First-principles data

Within r²SCAN+rVV10, NaLiPaBr₆ (P3̄1c) is found to have a valence-band separation Ev1 − Ev2 within the VBM spin channel of 0.00 eV and a splitting between the highest spin-up and highest spin-down valence states of 2.30 eV. Zr₂Pd₃Cu₂ (C2/m) was studied in r2SCAN, where its bare plasma frequency ωpl equals 3.23 eV, its root-mean-square Fermi velocity equals 3.81 ×10⁵ m/s, its ρ·λ equals 20.3 ×10⁻¹⁶ Ω m², its plasma frequency along the direction where it is lowest equals 2.67 eV, its maximum plasma frequency equals 3.61 eV and its resistivity scaling figure of merit ρλ for the best axis equals 16.7 ×10⁻¹⁶ Ω m². Ag₂GeSiTe₄ (Fmm2) was studied in r²SCAN+rVV10, where its hole effective mass along [100] equals 0.18 m0, its hole eff. mass (c direction) equals 0.66 m0 and its hole effective mass along b equals 2.4 m0. Sc₄Pt₂Ga (R3̄m) was studied in r2SCAN, where its distance between the nearest scandium and platinum atoms equals 2.76 Å and its distance between the nearest scandium and gallium atoms equals 2.87 Å. Within r2SCAN, a (112̄0)-oriented MgCd₃STe₃ surface (R3m) (11.2 Å film) is found to have an E_vac − E_CBM of 3.86 eV. Within r²SCAN+rVV10 with HSE06 band edges, ZrN(100) deposited on As₂SO₆(001) (remark: this method failed a lab check: a barrier's change between two metals on one substrate) is found to have an electron Schottky barrier of 1.81 eV and a hole Schottky barrier of 3.90 eV. Within HSE06+D3, BiSeCl (P6₃mc) is found to have a lowest optical-branch frequency at the BZ center (negative for an imaginary mode) of 13.15 cm⁻¹. Within r2SCAN, Hf5CoSn3 (P63/mcm) is found to have a N(EF) of 0.67 per eV per atom. Within r2SCAN, Y₃P₂S (Immm) is found to have an Y-4d N(EF) per eV per Y atom of 0.38, a P-3p N(EF) per eV per P atom of 0.074 and a S-3p N(EF) per eV per S atom of 0.052. Within optB88-vdW, CaPbTl2Se2Br2 (R3m) is found to have a hole eff. mass (directional harmonic avg.) of 0.383 m0. W3Te2S4 (P3m1) was studied in r²SCAN+rVV10, where its average Bader volume of W equals 14.0 Å^3, its average Bader volume of Te equals 28.1 Å^3 and its average Bader volume of S equals 22.6 Å^3. Within r²SCAN0, LiFeZrSnO₆ (R3) (remark: not the ground state; doubtful: it includes the strain energy of another functional's geometry) is found to have a formation energy referenced to the R3 phases of LiFeSn₂O₆ and LiFeZr₂O₆ of 19.16 meV/atom. Within HSE06+SOC, Zn0.3125Cd0.6875Se/Cd0.3125Mg0.6875Se on Zn0.375Cd0.625Se(001) is found to have a barrier height for electrons going from the first layer to the second layer of 0.618 eV, a barrier height for holes going from the first layer to the second layer of 0.513 eV, a computed band gap of the first layer of 1.57 eV and a computed band gap of the second layer of 2.70 eV. amorphous Si₀.₆₇Al₀.₂₄Ba₀.₀₉OxNy (N/(N+O) = 0.48) was studied in r2SCAN (remark: a learned potential made the glass), where its zero-frequency dielectric constant equals 8.254. Within r²SCAN+rVV10, MgPdF₆(0001) with a PtS₂(0001) overlayer is found to have a work per unit area to separate the interface into two free surfaces of 0.393 J/m², a shortest interatomic distance across the interface of 2.81 Å and an interface dipole Δ of -2.55 eV. Within r²SCAN shifted to the HSE06 gap+SOC, Bi2CuScSe5 (Cmc21) is found to have a refractive index n (λ → ∞) of 3.58, a high-frequency dielectric constant ε∞ of 12.8, a refractive index at a wavelength of 589 nm of 4.33, an optical birefringence (λ → ∞) of 0.177, a birefringence at 589 nm of 0.466 and a direct absorption onset at α = 1 μm⁻¹ of 1.12 eV.